Calculated properties

r2SCAN meta-GGA run on ZnGa2Se2S2 [C2] finished: bandgap pressure coefficient αP = 75.6 meV/GPa, calculated change in band gap per unit volumetric strain = -3.62 eV, calculated volume deformation potential of the minimum direct band gap = -3.62 eV, B = 47.8 GPa
PET-OMAD-S (machine-learned potential) run on Y2Pt3PdSi2 [P3m1] finished: K0 = 137 GPa
r2SCAN meta-GGA run on wollastonite (CaSiO3) [P-1] finished: hole effective mass in the Fröhlich model = 9.3 m_0, electron Fröhlich mass = 0.50 m_0
r2SCAN+rVV10 run on Sr2NiO3Cl [P4/nmm], (100) surface, 9.5 Å film (remark: doubtful: it includes the strain energy of another functional's geometry) finished: γ_surf = 1.1 J/m²
r2SCAN+rVV10 run on non-crystalline SiAlZrOxNy (Si:Al:Zr = 65:21:14, O:N = 49:51) (remark: a learned potential made the glass) finished: Cahill minimum lattice thermal conductivity at 300 K = 1.4 W/(m K), high-temperature limit of the Cahill-Pohl minimum thermal conductivity = 1.8 W/(m K), longitudinal acoustic (LA) sound velocity vLA = 8.03 km/s, S-wave velocity = 4.48 km/s
r2SCAN with HSE06 band edges run on Hf2ON2 [P1], Si on N's site, site 1a at 0.98 0.2 0.92 (remark: further charges may be stable) finished: (+1/+3) defect level above the top of the valence band = 1.85 eV, (+1/+3) defect level below the bottom of the conduction band = 1.32 eV, (-1/+1) defect level above the top of the valence band = 2.26 eV, (-1/+1) defect level below the bottom of the conduction band = 0.90 eV
r2SCAN meta-GGA run on Co6Al19 [C2/m] finished: volume per atom = 14 Å^3/atom
PET-OMat-S (machine-learned potential) run on CoRh3Cu4Al8 [Imm2], (001) in-plane biaxial strain of +1.5%, no out-of-plane cell relaxation finished: strain energy = 6.552 meV atom⁻¹, average in-plane normal stress (+ tensile, − compressive) = 5.064 GPa
r2SCAN meta-GGA run on RbPbO2 [P-1] finished: occupation n_4p per Rb atom = 5.9, rubidium 4p band centre (filled states only, valence band top at zero) = -9.75 eV, occupation n_6s per Pb atom = 1.3, lead 6s band centre (filled states only, valence band top at zero) = -6.27 eV, occupation n_6p per Pb atom = 1.1, lead 6p band centre (filled states only, valence band top at zero) = -2.34 eV
r2SCAN+D3(BJ)-ATM run on Cd2Si2P3Sb [C2] (remark: doubtful) finished: mean clamped-ion dielectric constant = 10.95, direction-averaged n(0) = 3.310
r2SCAN meta-GGA run on BaZn3O4 [P3121] finished: enthalpy of formation = -1.9 eV/atom
HSE06 hybrid DFT run on RbTlUCl6 [P-31c] finished: calculated minimum direct band gap = 3.23 eV
r2SCAN meta-GGA run on Ag5Au2 [I4/mmm], +2% biaxial strain in the (100) plane finished: volume per atom = 18 Å^3/atom
r2SCAN shifted to the HSE06 gap run on CsAlGeO4 [Imm2] finished: direct-transition absorption onset at α = 1 × 10⁴ cm⁻¹ = 6.34 eV, calculated absorption edge offset above Eg = 0.69 eV, direct-transition absorption onset at α = 10 × 10⁴ cm⁻¹ = 7.01 eV, α_direct at λ = 589 nm = 0.00 per μm, photovoltaic efficiency limit of a 0.5 μm film from direct optical transitions = 0.0 %
r2SCAN+rVV10 run on ZrIr3(111) on top of GaAsO4(0001) finished: smallest cross-interface atomic separation = 2.06 Å, interfacial dipole = -0.0203 eV
r2SCAN meta-GGA run on Y6NiRu [Pmc21] finished: electric field gradient Vzz at Ni = 4.76 ×10²¹ V/m², (Vxx − Vyy)/Vzz at the Ni site = 0.43, absolute value of the nuclear quadrupole coupling constant of nickel = 18.7 MHz, highest NQR transition frequency for Ni = 9.61 MHz, electric field gradient Vzz at Ru = 6.44 ×10²¹ V/m², (Vxx − Vyy)/Vzz at the Ru site = 0.61
r2SCAN+U run on V2Si2O7 [P-1] finished: calculated band-gap energy = 1.7 eV
r2SCAN meta-GGA run on Zr4Ta2SiC4 [C2/m], at a pressure of 8 GPa finished: density of states within about 0.4 eV of the Fermi energy = 0.312 states/eV per atom
r2SCAN meta-GGA run on Cu2MnAl Heusler alloy, dilute solid solution of silicon (remark: it replaces Al; with a chemical potential of -0.54 eV for the replaced atom) finished: solution energy E_sol (elemental solute reference) = 0.03 eV
rev-vdW-DF2 run on Hf3Pd2Pb3 [P-62m] (remark: doubtful: it includes the strain energy of another functional's geometry) finished: enthalpy of formation = -0.3 eV/atom
r2SCAN meta-GGA run on ErMnSn2 [Pbam], 119Sn Mössbauer spectrum finished: average isomer shift relative to CaSnO3 or SnO2 = 1.96 mm/s
r2SCAN+rVV10 run on C2/m As2Te3(001) on Fm-3m HfO2(111) finished: W_sep = 0.35 J/m², smallest cross-interface atomic separation = 1.84 Å, interfacial dipole = 0.15 eV
r2SCAN+rVV10 run on Ag2Al2Te3S [C2] finished: frequency-pressure slope of the highest phonon mode = 10.8 cm-1/GPa, Grüneisen constant of the highest-frequency vibration = 1.35, minimum mode Grüneisen parameter for frequencies at or above 50 cm-1 = -0.1, K = 51 GPa
r2SCAN meta-GGA run on Tl2PdF8 [C2/m] finished: electric field gradient Vzz at Tl = -17.4 ×10²¹ V/m², (Vxx − Vyy)/Vzz at the Tl site = 0.49
HSE06 hybrid DFT run on rutile GeO2 [P42/mnm], Si on Ge's site next to a vacancy of Ge (remark: Si_Ge–v_Ge(-4) may not be converged; Si_Ge–v_Ge can rearrange into a lower defect) finished: total magnetization for charge state q = -4 = 0 μ_B
r2SCAN+rVV10 with HSE06 band edges run on Cr(100)/SnO2(110) Schottky contact (remark: this method failed a lab check: a barrier's change between two metals on one substrate) finished: electron Schottky barrier = -0.27 eV, hole Schottky barrier = 3.12 eV
r2SCAN meta-GGA run on GaN [R3m], same cell size and shape as AlN finished: εs = 9 [lab value: unstrained GaN (2H, P63mc): static permittivity 8.9]
r2SCAN meta-GGA run on ZnSb2O6 [P42/mnm], (110) surface finished: valence band maximum below the vacuum level = 7.6 eV
r2SCAN meta-GGA run on PtGe2 [Pnnm] finished: rms atomic displacement of platinum per Cartesian direction at 0 K = 0.031 Å, rms atomic displacement of germanium per Cartesian direction at 0 K = 0.040 Å
r2SCAN+rVV10 run on SmAlO3 perovskite finished: εs = 19 [lab value: static permittivity 19]
r2SCAN meta-GGA run on Ba3In4Al2 [C2/m] finished: shear modulus G = 23.7 GPa, E = 58.2 GPa, Poisson's ratio σ = 0.22, ρ_calc = 4.93 g/cc, B = 34.2 GPa, Ranganathan–Ostoja-Starzewski anisotropy index = 0.18
r2SCAN meta-GGA run on LaNiZn [C2/m] finished: ρλ figure of merit along the worst transport axis = 22.0 ×10⁻¹⁶ Ω m²